{"formula": "titanium diboride (10-11) grown on gallium antimonide (110)", "xc": "r2SCAN+rVV10", "shortest distance across [Å]": 2.08, "interface dipole [eV]": 0.29}
{"formula": "chromium aluminum carbide (0001) grown on ScAlN₂ (100) [wurtzite (11-20)]", "xc": "r2SCAN+rVV10", "shortest distance across [Å]": 2.10, "interface dipole [eV]": 0.91}
{"formula": "niobium arsenide (001) grown on silver subfluoride (01-11)", "xc": "r2SCAN+rVV10", "shortest distance across [Å]": 2.14}
{"formula": "Fm-3m ThN(100) on I-42m Cu2ZnGeSe4(001)", "xc": "r2SCAN+rVV10", "shortest distance across [Å]": 2.09, "interface dipole [eV]": -2.19}
{"formula": "P-4m2 AlGaAs2(001) [zincblende (100)] on I4/mmm Ba3In2O6(001)", "xc": "r2SCAN+rVV10", "shortest distance across [Å]": 1.90, "interface dipole [eV]": 2.36}
{"formula": "ruthenium diantimonide (110) grown on indium phosphate (001)", "xc": "r2SCAN+rVV10", "shortest distance across [Å]": 2.10, "interface dipole [eV]": -0.06}
{"formula": "Hf₃Ge (100) grown on tin monoxide (001)", "xc": "r2SCAN+rVV10", "shortest distance across [Å]": 2.02, "interface dipole [eV]": -0.31}
{"formula": "ditantalum nitride (10-10) grown on calcium metaniobate (010)", "xc": "r2SCAN+rVV10", "shortest distance across [Å]": 2.05, "interface dipole [eV]": -0.02}